Calculated properties

At the HSE06 hybrid DFT level, a W atom occupying a Hf site in O₄₅.₄₅Hf₁₈.₁₈Si₁₈.₁₈N₁₈.₁₈ glass (avg. over sites) (remark: this method missed its lab check in oxides; a learned potential made the glass; only 3 of 6 sites gave a value) shows a vertical defect level above Ev, charge state 0 to -1 of 4.28 eV and an Ec − E_vert(0→-1) of 0.23 eV.
At the r2SCAN meta-GGA level, Ta₄TiS₈ [P6₃/mmc] shows a Ti-site Vzz of 3.64 ×10²¹ V/m², a Ti-site field-gradient asymmetry parameter of 0.99, a magnitude of the Ti quadrupole coupling constant of 21.8 MHz and a frequency of the uppermost Ti NQR line of 4.17 MHz.
According to HSE06 hybrid DFT, C26H22N4O10Zn2 [P-1] has a computed smallest valence-to-conduction band separation at the same k-point of 3.80 eV and a computed electronic band gap Eg with SOC included of 3.80 eV.
At the DFT (PBEsol) level, Sr₆N₂BiAs [Fm3̄m] (remark: doubtful: the gap is so narrow that the bands may be inverted) shows an effective mass of electrons of 0.19 m0.
At the r2SCAN meta-GGA level, TiHf₂Mg [P4/mmm] shows a minimum hafnium–titanium bond distance d_min of 2.98 angstrom and a Mg–Mg nearest-neighbor distance of 3.01 angstrom.
At the r2SCAN meta-GGA level, Nb2V [I4/mmm] shows a K0 of 153 GPa.
According to r2SCAN+rVV10, Sc₂C₃N₆ [R3̄c] has a ρ of 2.38 g/cc, a decomposition energy (negative if stable) of -56 meV per atom and a cohesive energy of 6.38 eV atom⁻¹.
At the r2SCAN+rVV10 with HSE06 band edges level, the cubic YP (100)/tetragonal CaHI (001) contact (remark: this method failed a lab check: a barrier's change between two metals on one substrate) shows a Schottky barrier to the conduction band of 0.728 eV and a Schottky barrier to the valence band of 3.19 eV.
At the r2SCAN meta-GGA level, SrTa2O6 [C2/m] (at 600 K) shows a κ-weighted median phonon group velocity for transport along the least conductive direction of 1.7 km s⁻¹ and a κ-weighted median phonon lifetime for transport along the least conductive direction of 6.5 ps.
At the sX-LDA level, a sheet of Te2As2S (two layers, parallel, Te over S) shows a computed bandgap energy of 0.99 eV.
At the r2SCAN meta-GGA level, CaMgPd [Pnma] shows a K0 of 55 GPa.
At the r2SCAN+rVV10 level, HfO₂–BaO glass (78 mol% HfO₂, 22 mol% BaO) (remark: a learned potential made the glass) shows a mass density of 8.19 g/cc.
According to r2SCAN+U, Rb2Mn2(SO4)3 [P213] has a 4p-projected electron count per Rb site in the occupied bands of 6.0, an occupied Rb 4p band center relative to the valence band maximum of -9.27 eV, a 3d-projected electron count per Mn site in the occupied bands of 5.1, an occupied Mn 3d band center relative to the valence band maximum of -1.74 eV, a 3p-projected electron count per S site in the occupied bands of 1.2 and an occupied S 3p band center relative to the valence band maximum of -6.97 eV.
At the r2SCAN meta-GGA level, the (100) surface plane of Nb₄Sr₃O₁₂ [Im3̄m] shows a surface energy σ of 1.14 J m-2.
At the rVV10 level, a 2D form of SnPdSe₃ [P2₁/m] (1-layer slab) shows a cleavage energy of 0.45 J m-2.
At the r2SCAN meta-GGA level, SbP₄O₁₂ [C2/c] shows a plasma frequency of 1.37 eV, a Fermi velocity vF (rms) of 2.43 ×10⁵ m/s, a ρ·λ of 74.1 ×10⁻¹⁶ Ω m², a plasma frequency along the direction where it is lowest of 0.24 eV, a max. plasma freq. of 1.88 eV and a resistivity–mean free path product along the best axis of 42.6 ×10⁻¹⁶ Ω m².
At the r2SCAN meta-GGA level, Tm₆SeO₁₂ [R3̄] shows an electron density-of-states effective mass of 0.96 m0, an effective density of states in the conduction band at 300 K of 2.4e+19 cm⁻³, a splitting between the lowest and second-lowest conduction bands of 3.00 eV, a mh of 3.7 m0, a density-of-states mass md* for holes of 10 m0 and an effective DOS Nv (T = 300 K) of 8.5e+20 cm⁻³.
According to r2SCAN+U, WNiO₄ [C2/m] has a ΔEf of -1.90 eV atom⁻¹. Measurements on WNiO4 (P2/c) find a formation enthalpy of -270.9 kcal/mol, or -1.958 eV/atom (298 K).
At the r2SCAN meta-GGA level, AuPt₄La [F4̄3m] shows a Re(ε) at 633 nm of 2.7 and an Im(ε) at 633 nm of 17.
At the r2SCAN+SOC level, the (0001) surface plane of AgPt [P3̄m1] (9.5-Å-thick slab) (remark: doubtful: it includes the strain energy of another functional's geometry) shows a surface energy σ of 1.07 J m-2.
At the r2SCAN meta-GGA level, TaZrC₂ [R3̄m] shows a one-dimensional r.m.s. amplitude of vibration of zirconium atoms at 0 K of 0.031 angstrom, a one-dimensional r.m.s. amplitude of vibration of tantalum atoms at 0 K of 0.027 angstrom and a one-dimensional r.m.s. amplitude of vibration of carbon atoms at 0 K of 0.050 angstrom.
At the r2SCAN meta-GGA level, K₂N₂O₅ [P1̄] shows a shear elastic modulus of 7 GPa and an elastic modulus (E) of 19 GPa.
According to HSE06 hybrid DFT, the (11-20) surface of RbSbF6 [R-3] (ending in F over F and F, from the bulk band edges) has a VBM depth below vacuum of 11.54 eV.
At the r2SCAN meta-GGA level, MgCu8In3 [P3m1] shows a 3d-projected electron count per Cu site in the occupied bands of 9.8, a normalized first moment of the occupied Cu 3d projected density of states about EF of -3.10 eV, a 5s-projected electron count per In site in the occupied bands of 1.2, a normalized first moment of the occupied In 5s projected density of states about EF of -6.13 eV, a 5p-projected electron count per In site in the occupied bands of 2.7 and a normalized first moment of the occupied In 5p projected density of states about EF of -3.70 eV.
At the r2SCAN+rVV10 level, BaSr3S4 [Cmmm] (at 600 K) shows a percentage ratio of third-order to harmonic forces under classical thermal sampling of 26, a percentage contribution of four-phonon processes to the scattering of heat-carrying phonons of 12 and a percentage of κ_lat carried by phonon coherences of 5.
According to r2SCAN meta-GGA, ordered La₂Mg₀.₅Zn₂.₅ [P4/mmm] has a log-log slope of magnetic moment versus volume of 3.76 and a bulk modulus of elasticity of 48.5 GPa.
At the r2SCAN+rVV10 level, C₉H₉ClCuN₅ [P1̄] shows an electron density-of-states effective mass of 3.0 m0, an effective density of states in the conduction band at 300 K of 1.3e+20 cm⁻³, a splitting between the lowest and second-lowest conduction bands of 0.32 eV, a mh of 19 m0, a density-of-states mass md* for holes of 14 m0 and an effective DOS Nv (T = 300 K) of 1.3e+21 cm⁻³.
At the r2SCAN meta-GGA level, ZnTi₆Te₂ [P6̄2m] shows a computed bandgap energy of 0.00 eV.
At the r2SCAN meta-GGA level, Ti₃Ac₂Cs₂O₁₀ [I4/mmm] shows a Bader partial charge averaged over Cs sites of 0.84 e, a Bader partial charge averaged over Ac sites of 2.29 e, a Bader partial charge averaged over Ti sites of 2.29 e and a Bader partial charge averaged over O sites of -1.32 e.
According to r2SCAN+rVV10, the (010) surface plane of Pd₃Rb₂S₄ [Fddd] (8.0-Å-thick slab) (remark: doubtful: it includes the strain energy of another functional's geometry) has a surface energy σ of 1.00 J m-2.
At the r2SCAN meta-GGA level, CuPdTi [I4mm] shows a reflectance at 450 nm of 49 %, a reflectance at 550 nm of 44 %, a reflectance at 633 nm of 46 % and a reflectance at 650 nm of 46 %.
According to HSE06 hybrid DFT, ordered AlAs₀.₃₇₅Sb₀.₆₂₅ [R3m] (pressurized to 8 GPa) has a volume per atom of 24.2 Å^3/atom.